Calculated properties

Sr3Rh2O7 [I4/mmm] was studied in r²SCAN, where its nearest neighbours (Rh–O) equals 1.95 Å and its nearest neighbours (Sr–O) equals 2.44 Å. DyRu4B4 [I4_1/acd] was studied in GGA-PBEsol, where its resistivity at 300 K (a) equals 130 μΩ cm and its resistivity at 300 K (c) equals 210 μΩ cm. Al2O3 covered by crystalline HfZrC2, interfacial oxygen 4.5 nm⁻² was studied in r²SCAN (remark: a learned potential made the glass), where its work function of the parted electrode equals 4.496 eV. Within GGA-PBEsol, TiN [P6_3/mmc] (started as NiAs type) is found to have a resistivity at 300 K of 18.5 μΩ cm. When TiN (face-centred cubic, Fm-3m) is measured, the resistivity is 25 μΩ cm (298 K). HfCuGe [I4/mmm] was studied in r²SCAN, where its interband ε2 (0.5 eV) equals 27, its interband ε2 (0.75 eV) equals 24, its interband ε2 (1 eV) equals 17, its interband ε2 (1.25 eV) equals 16, its interband ε2 (1.5 eV) equals 16 and its interband ε2 (2 eV) equals 19. Within BEEF-vdW, a cobalt-on-titanium substitution in TiS3 [P2_1/m] (25% Co) is found to have a net spin moment of the cell of 1 μB and a largest spin moment on one atom of 0.593 μB. Within r2SCAN + spin-orbit coupling, holes in SnSe5 [C2/m] (remark: The undoped crystal's own electrons and holes change the coefficient by 10 μV/K or more up to 10¹⁸ per cm³ at 600 K and up to 10¹⁹ at 900 K, and the second set's often at heavier doping and lower temperature too. Those values, of which some even have their sign reversed, hang on the gap, and on giving electrons and holes the same relaxation time. r2SCAN usually makes a gap too narrow. HSE06 gives these bands a gap of 0.76 eV) is found to have a Seebeck coefficient at 900 K (doping 1e+18 per cm³) of -124 μV/K, a Seebeck coefficient at 900 K (doping 1e+19 per cm³) of 158 μV/K, a Seebeck coefficient at 900 K (doping 1e+20 per cm³) of 324 μV/K and a Seebeck coefficient at 900 K (doping 1e+21 per cm³) of 159 μV/K. Within HSE12s+SOC, Ta2NbW5 [Amm2] is found to have a calculated band gap of 0.00 eV. Ca3CuON2 [P4/mmm] was studied in r²SCAN, where its shear modulus equals 57.6 GPa, its Young's modulus equals 145 GPa, its Poisson ratio equals 0.26, its density equals 3.64 g/cm³, its hydrostatic bulk modulus equals 98.7 GPa and its universal anisotropy index equals 0.34. La2Pt4GaSb3 [P-4m2] was studied in r²SCAN, where its mean interband ε2 from 800 to 2500 nm equals 21. InTaF6 [Fm-3m] was studied in HSE06+BSE, where its binding energy of the lowest direct exciton equals 1.703 eV and its refractive index at 589 nm with excitons equals 1.730. Within r²SCAN, AgMnF6 [P-1] is found to have a bulk modulus of 34 GPa. Cd2ZnTe2Se [Cmc2_1] was studied in r2SCAN+rVV10, where its rms displacement at 298 K (Cd, a) equals 0.143 Å, its rms displacement at 298 K (Cd, b) equals 0.147 Å, its rms displacement at 298 K (Cd, c) equals 0.150 Å, its rms displacement at 298 K (Zn, a) equals 0.135 Å, its rms displacement at 298 K (Zn, b) equals 0.130 Å and its rms displacement at 298 K (Zn, c) equals 0.131 Å. Within optB86b-vdW, YAgZn [P-6m2] (on the lattice of YAgAl) is found to have a calculated band gap of 0.00 eV. Ga2RuO7 [P2_1/c] was studied in r2SCAN+rVV10, where its volume equals 11.0 Å³/atom. CdMg7S6Se2 [P3m1] was studied in r²SCAN, where its formation energy equals -1.50 eV/atom. Within r2SCAN and r2SCAN+rVV10, orthorhombic ZnCl2 (remark: signs depend on the cell's orientation) is found to have an electrons' part of the Pockels coefficient (r33) of -0.67 pm/V, an electrons' part of the Pockels coefficient (r23) of 0.34 pm/V, an electrons' part of the Pockels coefficient (r51) of 0.38 pm/V, an electrons' part of the Pockels coefficient (r13) of 0.38 pm/V and an electrons' part of the Pockels coefficient (r42) of 0.33 pm/V. Within HSE, Pt2SnGe2 [C2/m] is found to have a calculated band gap of 0.00 eV. Sr2Pd3Sn2 [C2/m] was studied in r²SCAN, where its mean Bader basin volume (Sr) equals 20.6 Å³, its mean Bader basin volume (Pd) equals 25.6 Å³ and its mean Bader basin volume (Sn) equals 27.3 Å³. MnSnF4 [C2/c] was studied in r2SCAN+U, where its bulk over shear modulus equals 2.74, its longitudinal sound speed equals 4.58 km/s, its transverse sound speed equals 2.27 km/s, its mean sound speed equals 2.55 km/s, its Debye temperature equals 309 K and its minimum lattice thermal conductivity equals 0.85 W/(m K). Within r²SCAN, ScVSb [Pnma] (remark: The state that began with all its spins parallel has lost its moments, and lies 143 meV per spin above this order in r2SCAN, which is far less than parallel spins do in the model. So its spins don't follow the model, and none of these values can be relied on) is found to have a mean spins with what they induce (V) of 2.14 μB. Within r²SCAN, ScTaO4 [P2_1/c] is found to have a mean on site force constant (Sc) of 227 N/m, a mean on site force constant (Ta) of 460 N/m and a mean on site force constant (O) of 221 N/m. C14H14O2Se2 [P-1] was studied in r2SCAN+rVV10, where its electron effective mass equals 1.80 m_e. Within r2SCAN+D3(BJ), BaGeAs2O8 [C2/m] is found to have a lowest optical phonon at the zone centre (negative if imaginary) of 71.02 cm⁻¹, a mean electronic relative permittivity of 3.133 and a long-wavelength refractive index (mean over directions) of 1.770.